First-principles data

Q: What does PET-OMat-S (machine-learned potential) give for orthorhombic Mn<sub>2</sub>Fe<sub>2</sub>PdPt<sub>5</sub>Ni<sub>6</sub> in Fmm2?
A: The volume of the conventional unit cell (Z = 4) is 843.7 Å³ and the volume per atom is 13.18 Å³.

Task: estimate the r²SCAN result for trigonal Rb<sub>3</sub>Pb<sub>2</sub>PaO<sub>6</sub> in P-3m1.
Answer: volume of the conventional unit cell 253.1 Å³ and number of formula units Z 1

Q: What does HSE06 give for tetragonal CuFeO<sub>2</sub> in P4<sub>2</sub>/mmc?
A: The volume of the conventional unit cell (Z = 2) is 114.3 Å³.

Task: estimate the PET-OMat-S (machine-learned potential) result for monoclinic Nb<sub>2</sub>ZrPdSi<sub>4</sub> in Pm.
Answer: volume of the conventional unit cell (Z = 1) 129.2 Å³